{"formula": "Zn₂PBr", "sg": "P3m1", "xc": "PBEsol+D3(BJ)", "conventional cell volume (Z = 1) [Å³]": 89.84}
{"formula": "SiGeS₄", "sg": "I4₁/a", "xc": "r²SCAN+D3(BJ)", "conventional cell volume [Å³]": 515.9, "number of formula units Z": 4}
{"formula": "Y₂Ir₅AlB₂", "sg": "P4/mbm", "xc": "r²SCAN", "unit cell volume [Å³]": 285.4, "number of formula units Z": 2}
{"formula": "silicon oxide phosphate (Si₅O(PO₄)₆)", "sg": "R3̄", "xc": "r²SCAN", "cell volume V (hexagonal axes) [Å³]": 1297, "number of atoms in the cell": 108}
{"formula": "Co₂Ga₃", "sg": "P3̄m1", "xc": "HISS", "cell volume V [Å³]": 65.01, "number of atoms in the cell": 5}
{"formula": "Rb₂SnBrI₃", "sg": "I4mm", "xc": "r²SCAN", "unit-cell volume (Z = 2) [Å³]": 692.5}
{"formula": "Heusler LiPd₂Ge", "sg": "Fm3̄m", "xc": "rSCAN", "unit cell volume (16 atoms) [Å³]": 219.3}
{"formula": "LuNi₄Cu₅Zn₂", "sg": "P4/mbm", "xc": "GGA-PBE", "unit-cell volume (Z = 2) [Å³]": 316.3}
{"formula": "Ba₄NiO₅", "sg": "P4/nmm", "xc": "r²SCAN", "volume of the conventional unit cell [Å³]": 373.4, "number of formula units Z": 2}
{"formula": "AgTlTe", "sg": "P4/nmm", "xc": "GGA-PBEsol", "unit cell volume (6 atoms) [Å³]": 167.5}
{"formula": "Ti₆Ni₇Ga₁₆", "sg": "Fm3̄m", "xc": "PET-OMat-S (machine-learned potential)", "volume of the unit cell (116 atoms) [Å³]": 1671}
{"formula": "TaNbTiN₃", "sg": "P6̄2c", "xc": "PET-OMat-S (machine-learned potential)", "unit cell volume [Å³]": 134.4, "number of atoms in the cell": 12}
{"formula": "Hf2SnSiO8", "sg": "I-4m2", "xc": "r²SCAN", "cell volume (24 atoms) [Å³]": 286.6}
{"formula": "Be₂Mg₂SeTe₃", "sg": "R3m", "xc": "optB86b-vdW", "cell volume V (hexagonal axes, 24 atoms) [Å³]": 628.3}
{"formula": "Cu₃AgI₄", "sg": "P4̄3m", "xc": "PET-OMAD-S+D3(BJ) (machine-learned potential)", "volume of the conventional unit cell (Z = 1) [Å³]": 215.9, "volume per atom [Å³]": 26.99}
{"formula": "Th₂Ru₁₂P₇", "sg": "P6̄", "xc": "r²SCAN", "volume of the conventional unit cell [Å³]": 304.9, "number of formula units Z": 1, "volume per atom [Å³]": 14.52}